[r2SCAN] monoclinic PdCuP2O7 (C2/c, no. 15): maximum phonon wavenumber = 1236 1/cm, maximum ωLO(Γ) = 1232 1/cm, average phonon frequency ⟨ω⟩ = 490 1/cm, Debye temperature from the mean phonon frequency = 940 K, largest phonon band gap = 133 1/cm, ZPVE = 91.1 meV/atom
[r2SCAN] SrS2 (I4/mcm), at 300 K: cutoff frequency for 50% of the phonon heat transport = 71 1/cm, cutoff frequency for 90% of the phonon heat transport = 141 1/cm
[r2SCAN] hexagonal Ca3CoC3N3 (P63/m, no. 176) (remark: without LO-TO splitting): highest optical phonon frequency at Γ = 1798 1/cm
[r2SCAN+rVV10 with HSE06 band edges] antifluorite Li2O (111)/hexagonal AlN (11-20) heterointerface: VBO (Li2O relative to AlN) = -0.852 eV, CBO (Li2O relative to AlN) = 0.171 eV
[PBEsol] monoclinic TiZrGe4O12 (C2, no. 5), point defect V_O (q = 0) (site 2 of 6), 36 atoms per supercell, pure elements as reference: defect formation enthalpy ΔHf = 4.2 eV
[HSE06+D3] trigonal Ga2TeS (P-3m1, no. 164), sheet, 2 ML: cleavage energy = 0.2 J/m2
[HSE06] tetragonal Mg4RbSb3 (P4/mmm, no. 123), under 8 GPa pressure (remark: without LO-TO splitting): highest optical phonon frequency at Γ = 317 1/cm
[r2SCAN+rVV10] orthorhombic SnSrSe3 (Pnma, no. 62): phonon free energy at 50 K = 22 meV/atom, phonon free energy at 100 K = 17 meV/atom, phonon free energy at 200 K = -8 meV/atom, phonon free energy at 298 K = -44 meV/atom, phonon free energy at 600 K = -199 meV/atom, phonon free energy at 1000 K = -464 meV/atom
[r2SCAN with HSE06 band edges] trigonal Cd2Na14O9 (P-3, no. 147), point defect Co_Cd: (+2/+1) level relative to the valence band maximum = 0.67 eV, (+2/+1) level's depth below the conduction band minimum = 2.21 eV, (+1/0) level relative to the valence band maximum = 2.06 eV, (+1/0) level's depth below the conduction band minimum = 0.83 eV
[r2SCAN] tetragonal Cu2MnSrBaAs2O2 (I4mm, no. 107) (remark: metallic, and in good metals electrons carry most of the heat): bulk/shear modulus ratio = 1.58, longitudinal sound velocity = 4.88 km s⁻¹, transverse sound velocity = 2.86 km s⁻¹, Debye velocity = 3.17 km s⁻¹, θD = 365 K, κ_min = 0.88 W/(m K)
[r2SCAN+rVV10 shifted to the HSE06 gap] monoclinic ScCl5 (P2/m, no. 10): direct optical absorption onset E_onset at 1 μm⁻¹ = 3.96 eV, theoretical absorption edge offset above Eg = 0.18 eV, direct optical absorption onset E_onset at 10 μm⁻¹ = 5.25 eV, direct optical absorption coefficient α at λ = 589 nm = 0.00 per μm, photovoltaic efficiency limit of a 0.5 μm film from direct optical transitions = 0.1 %
[r2SCAN] orthorhombic Ru3Ni4Co (Cmm2, no. 35): net magnetic moment μ = 0.5 μB per atom